* CaV3O7 (Pnma), neutral Ca vacancy, Ca-rich: r2SCAN+U change in net magnetisation 2 μ_B
* olivine-type Ca2SiS4, V_Si×, μ_Si at the Si-rich limit: r2SCAN change in net magnetisation 0.0 μ_B
* triclinic Ba4Ti11O26 (P1), V_Ti×, Wyckoff 1a, (x, y, z) = (0.12, 0.87, 0.32), Ti-rich chemical potentials: r2SCAN change in net magnetisation 0.0 μ_B
* triclinic NiV2O6, v_V×, V-rich chemical potentials, position 2i, (x, y, z) = (0.45, 0.71, 0.47): r2SCAN+U change in net magnetisation -3 μ_B
* monoclinic Mg3TeSe2 (Cc), V_Mg×, Wyckoff 4a, (x, y, z) = (0.03, 0.41, 0.02), Mg-rich chemical potentials: r2SCAN+rVV10 change in net magnetisation 0.0 μ_B
* Sr6YMn(BO3)6 (P-1), neutral B vacancy, site 2i at 0.38 0.3 0.04, B-rich: r2SCAN+U change in net magnetisation -1 μ_B
* rhombohedral Sr6YCr(BO3)6 (R-3), V_Sr×, μ_Sr at the Sr-rich limit: r2SCAN+U change in net magnetisation -2 μ_B
* orthorhombic SrV3O7 (Pnma), v_Sr×, μ_Sr at the Sr-rich limit: r2SCAN+U change in net magnetisation 0.0 μ_B
* tetragonal Cd2SnGeP4 (I-4), V_Sn×, μ_Sn at the Sn-rich limit: r2SCAN (remark: ends as P on Sn's site beside a vacancy of P) change in net magnetisation 0.0 μ_B
* rhombohedral MgNi4O8 (R-3m), V_Ni×, Wyckoff position 3b (0, 0, 0.5), in the Ni-rich limit: r2SCAN+U change in net magnetisation 0.0 μ_B
* triclinic CeHf3O8 (P1), V_Ce×, μ_Ce at the Ce-rich limit: r2SCAN change in net magnetisation 0.0 μ_B
* Y4TiSi2O9F6 (Cmcm), neutral Ti vacancy, Ti-rich: r2SCAN change in net magnetisation 0.0 μ_B